When ZrNb2Al2 (P4/mbm, tetragonal) is calculated with r²SCAN, the DOS at EF is 0.59 per eV per atom.

When CaIn2Ga (P4/mmm, tetragonal) is calculated with r²SCAN, the DOS at EF is 0.39 per eV per atom.